Computed values

HSE06 predicts that PbHg4Se5 (Imm2) has an a-axis length of 4.408 Å, a unit-cell edge length b of 22.79 Å, a c-axis lattice parameter of 6.246 Å, a mass density of 7.434 g/cm³, an average nearest-neighbour interatomic distance of 2.697 Å and a shortest interatomic distance of 2.665 Å.

r2SCAN gives Ta2VFeCo2 (C2/m) an a-axis length of 8.062 Å, a unit-cell edge length b of 4.877 Å, a c-axis lattice parameter of 4.679 Å, a mass density of 12.55 g/cm³, an average nearest-neighbour interatomic distance of 2.472 Å and an angle β between the conventional lattice vectors a and c of 122.5 deg.

As measured, BeO (P63mc) has a = 2.698, c = 4.377 Å (alpha, 298 K). HSE06 predicts that wurtzite BeO has an a-axis length of 2.690 Å and a c-axis lattice parameter of 4.368 Å.

r2SCAN gives ZrV2N (P4/nmm) an a-axis length of 3.207 Å, a c-axis lattice parameter of 10.15 Å, a mass density of 6.588 g/cm³, an average nearest-neighbour interatomic distance of 2.211 Å and a mean interatomic distance between zirconium and its 5 nearest neighbouring atoms of 2.270 Å.